DFT results

Task: estimate the HSE06 hybrid DFT result for C17H13CuN3O6 (space group No. 5).
Answer: magnitude of the largest Cu magnetic moment within atomic spheres 0.75 μB

Task: estimate the HSE06 with spin–orbit coupling result for electron carriers in lithium hafnate (space group No. 15).
Answer: Seebeck coefficient α for a doping density of 1e+18/cm³ at 900 K -665 μV K⁻¹, Seebeck coefficient α for a doping density of 1e+19/cm³ at 900 K -468 μV K⁻¹, Seebeck coefficient α for a doping density of 1e+20/cm³ at 900 K -280 μV K⁻¹ and Seebeck coefficient α for a doping density of 1e+21/cm³ at 900 K -127 μV K⁻¹

Task: estimate the r2SCAN meta-GGA result for KNa2CuF6 (space group P21/c).
Answer: electron effective mass for density of states calculations 28 m_0, effective density of states in the conduction band at 300 K 3.8e+21 cm^-3, gap to the next-higher conduction band in the same spin channel 0.00 eV, exchange splitting between the conduction band minima of the two spin channels 4.51 eV, effective mass of a hole (m*_h) 8.8 m_0 and hole density-of-states effective mass 12 m_0

Q: What does r2SCAN meta-GGA give for Zr3Rh2Au (space group No. 123)?
A: The absorption cross section per particle volume (C_abs/V) for a small sphere immersed in water, 400 to 700 nm is 23 μm²/μm³ and the absorption cross section per particle volume (C_abs/V) for a small sphere immersed in water, 700 to 1350 nm is 4.3 μm²/μm³.

Task: estimate the HSE06 hybrid DFT result for Sc3GaO6 (space group Ia-3).
Answer: calculated E_g^dir 4.43 eV, calculated SOC-corrected band gap 4.42 eV, crystallographic density D_x 4.39 g/cc and formation energy ΔE_cp relative to the most competing phases 44 meV/atom

Q: What does r2SCAN meta-GGA give for ScTiGa (space group No. 129)?
A: The shear modulus is 45.5 GPa, the Young's modulus E is 117 GPa, the Poisson's ratio ν is 0.28, the crystallographic density D_x is 4.71 g/cc, the bulk modulus (K) is 90.5 GPa and the universal anisotropic index is 3.7.

Q: What does r2SCAN meta-GGA give for Sr3Ag (space group No. 63)?
A: The cell volume per atom is 43.2 A^3/atom.

Q: What does r²SCAN+U give for cobalt metastannate (space group No. 148) (absolute temperature 300 K)?
A: The median heat-carrier MFP is 86 nm, the median phonon group velocity (heat-carrying modes) is 3.3 km/s and the τ_median of heat-conducting phonons is 19 ps.

Task: estimate the r²SCAN+rVV10 result for C5H12Cl2N4OZn (space group P-1).
Answer: second-order elastic constant C45 2.8 GPa, second-order elastic constant C46 1.2 GPa and second-order elastic constant C56 -0.9 GPa

Task: estimate the r²SCAN+rVV10 result for KAgPuTeSe2 (space group No. 11).
Answer: Ag 4d PDOS at E_F (states/eV/Ag atom) 0.063, Pu 6d PDOS at E_F (states/eV/Pu atom) 0.063, Pu 5f PDOS at E_F (states/eV/Pu atom) 2.08, Te 5s PDOS at E_F (states/eV/Te atom) 0.002, Te 5p PDOS at E_F (states/eV/Te atom) 0.30 and Se 4p PDOS at E_F (states/eV/Se atom) 0.040

Task: estimate the r2SCAN meta-GGA result for RbSF5 (space group No. 62).
Answer: static dielectric constant ε_0 6.6

Task: estimate the r2SCAN meta-GGA result for LuY3O6 (space group No. 5).
Answer: Raman shift Δν̃ of the most intense peak 382 cm-1, percentage share of the strongest Raman line in the spectrum's area 23, absolute Raman efficiency of the dominant peak 43 ×10⁻⁹ per cm per sr, total Raman scattering efficiency 190 ×10⁻⁹ per cm per sr and directionally averaged high-frequency permittivity 3.78

Task: estimate the r²SCAN+rVV10 result for a film of P63/mmc Cr2AlC(10-10) on Fm-3m GeTe(100) (remark: this method failed a lab check: work of separation).
Answer: work of interfacial separation 0.93 J/m^2

Task: estimate the r²SCAN shifted to the HSE06 gap with spin–orbit coupling result for Rb2NaScAt6 (space group No. 225).
Answer: coefficient of direct absorption for 589 nm light 0.00 per μm and theoretical maximum power conversion efficiency of a 0.5 μm thick solar cell from direct absorption 12.5 %

Task: estimate the r2SCAN meta-GGA result for ScCu3Zn9 (space group No. 12).
Answer: ε_1 at 633 nm -10 and Im(ε) at 633 nm 15

Q: What does r²SCAN shifted to the HSE06 gap with spin–orbit coupling give for Ca2PbMgTe4 (space group No. 10)?
A: The refractive index n (λ → ∞) is 2.93, the ε_inf is 8.56, the refractive index at 589 nm is 3.52, the double refraction at long wavelengths is 0.069, the double refraction for 589 nm light is 0.356 and the photon energy hν at the 1 per micron onset of direct absorption is 2.14 eV.

Q: What does r²SCAN+rVV10 give for R-3m SrZrN2(10-14) on Fm-3m GeTe(110)?
A: The work of interfacial separation is 0.929 J/m^2, the shortest nearest-neighbour distance across the interface is 1.81 angstrom and the interface dipole is -2.07 eV.

Q: What does HSE06 hybrid DFT give for the (010) surface of MgCd4Se5 (space group Cm) (8.6 Å film)?
A: The ⟨d_NN⟩ is 2.578 angstrom, the separation of the film's two opposite outermost atomic planes is 6.890 angstrom and the minimum atomic pair distance r_min is 2.516 angstrom.

Q: What does r2SCAN meta-GGA give for GdY3Te4I4 (space group No. 35) (remark: the magnetic order is undecided)?
A: The net magnetic moment μ is 0.58 μ_B/atom.

Q: What does r2SCAN meta-GGA give for double perovskite Sr2YIrO6 (space group No. 14)?
A: The calculated SOC-corrected band gap is 0.00 eV.

Task: estimate the r²SCAN+rVV10 result for C7H6CdN4S2 (space group P21/c).
Answer: shear modulus 8.2 GPa, Young's modulus E 21.2 GPa, Poisson's ratio ν 0.30, crystallographic density D_x 2.12 g/cc, bulk modulus (K) 16.4 GPa and universal anisotropic index 2.0

Task: estimate the r2SCAN meta-GGA result for KNbSe2 (space group No. 194) (temperature: 600, doping: 19).
Answer: n-type complexity factor N_v*K* at 600 K and n = 10¹⁹ cm⁻³ 6.0, n-type power factor anisotropy at 600 K (best-axis peak over worst-axis value at the same doping) 1.2, p-type complexity factor N_v*K* at 600 K and p = 10¹⁹ cm⁻³ 1.3 and p-type PF_best/PF_worst at 600 K and the optimal doping for the best axis 62.2

Task: estimate the r²SCAN with HSE06 band edges result for Li_Hg in Cu2HgGeSe2S2 (space group No. 5) (in the growth regime where the defect forms most readily).
Answer: formation energy for E_F in the middle of the band gap 0.17 eV

Q: What does r²SCAN+rVV10 and r²SCAN give for La3AuSiSe7 (space group No. 173)?
A: The frequency of the strongest IR mode is 153 cm-1, the highest infrared intensity among the vibrational modes is 868 km/mol, the total integrated IR intensity is 3314 km/mol and the max. polar LO freq. is 445 cm-1.